Calculated properties

Compound  Symmetry  Case  Method  Remark  Result
TaMnGe  No. 62  -  DFT-r2SCAN  -  principal component of the electric field gradient at the tantalum site -7.02 ×10²¹ V/m²; EFG asymmetry parameter η at the Ta site 0.36; magnitude of the Ta quadrupole coupling constant 538 MHz; highest Ta NQR frequency 114 MHz; principal component of the electric field gradient at the manganese site 1.88 ×10²¹ V/m²; EFG asymmetry parameter η at the Mn site 0.77
MoRuIr6Co4  P-1  -  DFT-PBEsol  -  average nearest-neighbor distance around Mo (CN = 12) 2.609 Å
Hf5VNb2Co4  I4/mmm  -  SevenNet-0 (machine-learned potential)  -  Debye temperature from elastic constants 175.7 K
ordered Ga<sub>0.75</sub>Al<sub>0.25</sub>P<sub>0.5</sub>Sb<sub>0.5</sub>  No. 160  +2.4% strain along the [11-20] axis, no transverse cell relaxation  DFT-PBEsol  without LO-TO splitting  highest Γ-point phonon frequency 419 1/cm
ZrHf<sub>2</sub>SSe<sub>5</sub>  No. 156  -  rVV10  -  cell volume per atom 25.4 Å3/atom
Na(110) on top of HfO<sub>2</sub>(001) (tetragonal zirconia type)  -  -  r2SCAN+rVV10  this method failed a lab check: a work of adhesion's change between two substrates  W<sub>sep</sub> 0.71 J/m²; adhesion work (no more than twice the surface energy of the metal) 0.53 J/m²; Young contact angle θ<sub>Y</sub> 0 degrees
CdSnSbAs  No. 9  -  r2SCAN+rVV10  without LO-TO splitting  highest Γ-point phonon frequency 221 1/cm
Sr2RhTeO6  C2/m  -  DFT-r2SCAN  -  mean Bader atomic volume of strontium 16.3 Å³; mean Bader atomic volume of rhodium 17.3 Å³; mean Bader atomic volume of tellurium 8.9 Å³; mean Bader atomic volume of oxygen 13.2 Å³